Computed values

C40 Si2Ta [P6422, no. 181], at 600 kelvin / DFT-r2SCAN / upper cut-off frequency enclosing 50% of the integrated spectral thermal conductivity κ(ω) 71 cm⁻¹ / upper cut-off frequency enclosing 90% of the integrated spectral thermal conductivity κ(ω) 135 cm⁻¹
LiMnPO4 [Cmcm], at 600 K / r2SCAN+U / upper cut-off frequency enclosing 50% of the integrated spectral thermal conductivity κ(ω) 91 cm⁻¹ / upper cut-off frequency enclosing 90% of the integrated spectral thermal conductivity κ(ω) 275 cm⁻¹
CuFe4NiO8 [C2/m, no. 12], at 300 kelvin / r2SCAN+U / upper cut-off frequency enclosing 50% of the integrated spectral thermal conductivity κ(ω) 71 cm⁻¹ / upper cut-off frequency enclosing 90% of the integrated spectral thermal conductivity κ(ω) 177 cm⁻¹
ZrSe3 [P21/m], at 600 K / r2SCAN+rVV10 / upper cut-off frequency enclosing 50% of the integrated spectral thermal conductivity κ(ω) 41 cm⁻¹ / upper cut-off frequency enclosing 90% of the integrated spectral thermal conductivity κ(ω) 97 cm⁻¹
AgAuO4Sr2 [C2/m, no. 12], at 600 kelvin / DFT-r2SCAN / upper cut-off frequency enclosing 50% of the integrated spectral thermal conductivity κ(ω) 54 cm⁻¹ / upper cut-off frequency enclosing 90% of the integrated spectral thermal conductivity κ(ω) 175 cm⁻¹
B6O16Si2Sr3 [P-1, no. 2], at 300 kelvin / DFT-r2SCAN / upper cut-off frequency enclosing 50% of the integrated spectral thermal conductivity κ(ω) 71 cm⁻¹ / upper cut-off frequency enclosing 90% of the integrated spectral thermal conductivity κ(ω) 278 cm⁻¹
NaO6OsPr2 [P21/c, no. 14], at 300 kelvin / DFT-r2SCAN / upper cut-off frequency enclosing 50% of the integrated spectral thermal conductivity κ(ω) 49 cm⁻¹ / upper cut-off frequency enclosing 90% of the integrated spectral thermal conductivity κ(ω) 117 cm⁻¹
M-type O4TaY, at 300 kelvin / DFT-r2SCAN / upper cut-off frequency enclosing 50% of the integrated spectral thermal conductivity κ(ω) 70 cm⁻¹ / upper cut-off frequency enclosing 90% of the integrated spectral thermal conductivity κ(ω) 301 cm⁻¹
SiTe4Zn2 [I-42m, no. 121], at 600 kelvin / r2SCAN+rVV10 / upper cut-off frequency enclosing 50% of the integrated spectral thermal conductivity κ(ω) 31 cm⁻¹ / upper cut-off frequency enclosing 90% of the integrated spectral thermal conductivity κ(ω) 66 cm⁻¹
BaNd2In2O7 [P42/mnm], at 300 K / DFT-r2SCAN / upper cut-off frequency enclosing 50% of the integrated spectral thermal conductivity κ(ω) 44 cm⁻¹ / upper cut-off frequency enclosing 90% of the integrated spectral thermal conductivity κ(ω) 176 cm⁻¹
BaMg3O14P4 [P21/c, no. 14], at 600 kelvin / DFT-r2SCAN / upper cut-off frequency enclosing 50% of the integrated spectral thermal conductivity κ(ω) 60 cm⁻¹ / upper cut-off frequency enclosing 90% of the integrated spectral thermal conductivity κ(ω) 255 cm⁻¹
NiMnF6 [R-3], at 300 K / r2SCAN+U / upper cut-off frequency enclosing 50% of the integrated spectral thermal conductivity κ(ω) 71 cm⁻¹ / upper cut-off frequency enclosing 90% of the integrated spectral thermal conductivity κ(ω) 156 cm⁻¹
DyNaSe2 [R-3m, no. 166], at 600 kelvin / r2SCAN+rVV10 / upper cut-off frequency enclosing 50% of the integrated spectral thermal conductivity κ(ω) 65 cm⁻¹ / upper cut-off frequency enclosing 90% of the integrated spectral thermal conductivity κ(ω) 134 cm⁻¹
Ba2RhO3F [P4/nmm], at 300 K / DFT-r2SCAN / upper cut-off frequency enclosing 50% of the integrated spectral thermal conductivity κ(ω) 52 cm⁻¹ / upper cut-off frequency enclosing 90% of the integrated spectral thermal conductivity κ(ω) 263 cm⁻¹
Ca2Se4Si [Ama2, no. 40], at 300 kelvin / r2SCAN+rVV10 / upper cut-off frequency enclosing 50% of the integrated spectral thermal conductivity κ(ω) 49 cm⁻¹ / upper cut-off frequency enclosing 90% of the integrated spectral thermal conductivity κ(ω) 186 cm⁻¹
BTe [R-3m], at 600 K / r2SCAN+rVV10 / upper cut-off frequency enclosing 50% of the integrated spectral thermal conductivity κ(ω) 90 cm⁻¹ / upper cut-off frequency enclosing 90% of the integrated spectral thermal conductivity κ(ω) 146 cm⁻¹
BaWO4 [P21/c], at 300 K / DFT-r2SCAN / upper cut-off frequency enclosing 50% of the integrated spectral thermal conductivity κ(ω) 42 cm⁻¹ / upper cut-off frequency enclosing 90% of the integrated spectral thermal conductivity κ(ω) 315 cm⁻¹
NiO4V [C2/m, no. 12], at 300 kelvin / r2SCAN+U / upper cut-off frequency enclosing 50% of the integrated spectral thermal conductivity κ(ω) 74 cm⁻¹ / upper cut-off frequency enclosing 90% of the integrated spectral thermal conductivity κ(ω) 229 cm⁻¹
BiMnO3 [C2/c], at 300 K / r2SCAN+U / upper cut-off frequency enclosing 50% of the integrated spectral thermal conductivity κ(ω) 45 cm⁻¹ / upper cut-off frequency enclosing 90% of the integrated spectral thermal conductivity κ(ω) 220 cm⁻¹
Co3La4MnO12 [P-1, no. 2], at 600 kelvin / r2SCAN+U / upper cut-off frequency enclosing 50% of the integrated spectral thermal conductivity κ(ω) 63 cm⁻¹ / upper cut-off frequency enclosing 90% of the integrated spectral thermal conductivity κ(ω) 372 cm⁻¹
Ca5Ga2N4 [Cmce, no. 64], at 300 kelvin / DFT-r2SCAN / upper cut-off frequency enclosing 50% of the integrated spectral thermal conductivity κ(ω) 60 cm⁻¹ / upper cut-off frequency enclosing 90% of the integrated spectral thermal conductivity κ(ω) 175 cm⁻¹
NaBaBi [P-62m], at 600 K / r2SCAN+rVV10 / upper cut-off frequency enclosing 50% of the integrated spectral thermal conductivity κ(ω) 35 cm⁻¹ / upper cut-off frequency enclosing 90% of the integrated spectral thermal conductivity κ(ω) 61 cm⁻¹
MnSc2Se2S2 [Cm], at 600 K / DFT-r2SCAN / upper cut-off frequency enclosing 50% of the integrated spectral thermal conductivity κ(ω) 55 cm⁻¹ / upper cut-off frequency enclosing 90% of the integrated spectral thermal conductivity κ(ω) 175 cm⁻¹
CuMgP4O12 [C2/c], at 600 K / DFT-r2SCAN / upper cut-off frequency enclosing 50% of the integrated spectral thermal conductivity κ(ω) 58 cm⁻¹ / upper cut-off frequency enclosing 90% of the integrated spectral thermal conductivity κ(ω) 436 cm⁻¹